DFT results

Task: estimate the SevenNet-l3i5 (machine-learned potential) result for orthorhombic Ru2CoNi3Al6 (space group Cmmm, no. 65).
Answer: conventional cell volume (24 atoms) 301.4 Å³ and volume per atom 12.56 Å³

Task: estimate the HSE06+D3 result for tetragonal NaBiS2 (space group I4_1/amd, no. 141).
Answer: conventional cell volume (16 atoms) 352.6 Å³ and volume per atom 22.04 Å³

Task: estimate the DFT-PBE result for tetragonal LuFe2B2 (space group I4/mmm, no. 139).
Answer: conventional cell volume (Z = 2) 110.7 Å³

Q: What does DFT-PBEsol give for monoclinic Ru3Pd4 (space group C2/m, no. 12)?
A: The conventional cell volume is 196.0 Å³ and the number of atoms in the cell is 14.

Q: What does DFT-r2SCAN give for tetragonal Hf2Ni2Cu2InAl (space group P-4m2, no. 115)?
A: The conventional cell volume (8 atoms) is 118.7 Å³.

Q: What does PET-MAD-S 1.6 (machine-learned potential) give for tetragonal HgCu2SbSe4 (space group I-42m, no. 121)?
A: The conventional cell volume (16 atoms) is 406.3 Å³.

Q: What does optB86b-vdW give for rhombohedral BaSn2N2 (space group R-3m, no. 166)?
A: The conventional cell volume (hexagonal axes) is 296.8 Å³ and the number of atoms in the cell is 15.

Q: What does DFT-r2SCAN give for Ag2ZnRuO4 (space group C2/c)?
A: The conventional cell volume (Z = 4) is 404.8 Å³.

Q: What does OFR2 give for tetragonal Y3AgZn2 (space group P4/mmm, no. 123)?
A: The conventional cell volume is 134.1 Å³ and the number of formula units Z is 1.

Q: What does DFT-PBEsol give for cubic Pd3Pb (space group Pm-3m, no. 221)?
A: The conventional cell volume is 65.80 Å³ and the number of atoms in the cell is 4.

Task: estimate the SCAN result for CsCl-type TaMo.
Answer: conventional cell volume (2 atoms) 32.84 Å³

Q: What does SCAN+rVV10 give for rock-salt NaBr (space group Fm-3m, no. 225)?
A: The conventional cell volume (Z = 4) is 201.7 Å³ and the volume per atom is 25.21 Å³.

Q: What does DFT-r2SCAN give for orthorhombic Cu2GeS3 (space group Cmc2_1, no. 36)?
A: The conventional cell volume is 439.0 Å³ and the number of formula units Z is 4.

Task: estimate the Stillinger-Weber (force field) result for rhombohedral Hg2STe (space group R3m, no. 160).
Answer: conventional cell volume (hexagonal axes, 12 atoms) 348.2 Å³ and volume per atom 29.02 Å³

Task: estimate the DFT-r2SCAN result for tetragonal HfPdGa2 (space group P4/mmm, no. 123).
Answer: conventional cell volume 65.64 Å³ and number of formula units Z 1

Q: What does revTPSS give for trigonal HgAs2O6 (space group P-31m, no. 162)?
A: The conventional cell volume is 106.3 Å³, the number of atoms in the cell is 9 and the volume per atom is 11.82 Å³.

Task: estimate the DFT-PBE result for tetragonal Tm2La5Ni2Cd (space group P4/mbm, no. 127).
Answer: conventional cell volume (20 atoms) 584.8 Å³

Task: estimate the DFT-r2SCAN result for hexagonal Ni2ZrSb (space group P6_3/mmc, no. 194).
Answer: conventional cell volume 126.4 Å³ and number of formula units Z 2

Task: estimate the DFT-HSE06 result for ZrRuS (space group F-43m).
Answer: conventional cell volume 206.1 Å³, number of formula units Z 4 and volume per atom 17.17 Å³

Q: What does rev-vdW-DF2 give for rhombohedral NaLaTe2 (space group R-3m, no. 166)?
A: The conventional cell volume (hexagonal axes) is 409.2 Å³ and the number of atoms in the cell is 12.

Q: What does BLYP+D3 give for stannite Cu2CdSnSe4?
A: The conventional cell volume (Z = 2) is 398.5 Å³ and the volume per atom is 24.91 Å³.

Q: What does DFT-PBEsol give for Pb3ZnSTeSe2 (space group Amm2)?
A: The conventional cell volume is 446.7 Å³ and the number of formula units Z is 2.

Task: estimate the MACE-MPA-0+D3(BJ) (machine-learned potential) result for monoclinic KRb3Zn2Se4 (space group Cm, no. 8).
Answer: conventional cell volume 613.1 Å³ and number of atoms in the cell 20

Task: estimate the DFT-HSE06 result for rhombohedral BiSb7 (space group R3m, no. 160).
Answer: conventional cell volume (hexagonal axes) 766.5 Å³ and number of formula units Z 3

Q: What does MACE-MPA-0 (machine-learned potential) give for trigonal PdAuSb2 (space group P-3m1, no. 164)?
A: The conventional cell volume is 91.14 Å³ and the number of atoms in the cell is 4.

Task: estimate the DFT-r2SCAN result for tetragonal In2GaAs3 (space group I-4m2, no. 119).
Answer: conventional cell volume (12 atoms) 318.2 Å³

Q: What does PET-OMAD-S+D3(BJ) (machine-learned potential) give for rhombohedral In2GaAlAs4 (space group R3m, no. 160)?
A: The conventional cell volume (hexagonal axes) is 593.2 Å³, the number of formula units Z is 3 and the volume per atom is 24.72 Å³.

Q: What does DFT-r2SCAN give for monoclinic Sr2YOsO6 (space group P2_1/c, no. 14)?
A: The conventional cell volume is 275.6 Å³ and the number of formula units Z is 2.

Q: What does rev-vdW-DF2 give for spinel CdIn2O4?
A: The conventional cell volume (Z = 8) is 809.5 Å³ and the volume per atom is 14.46 Å³.

Task: estimate the r2SCAN+rVV10 result for monoclinic NiS6F2 (space group C2/m, no. 12).
Answer: conventional cell volume 335.2 Å³ and number of atoms in the cell 18

Task: estimate the HISS+SOC result for trigonal SrTiP2O8 (space group P-3, no. 147).
Answer: conventional cell volume (Z = 1) 152.3 Å³

Q: What does r2SCAN+rVV10 give for Ag3VS4 (space group P-43n)?
A: The conventional cell volume is 329.1 Å³ and the number of atoms in the cell is 16.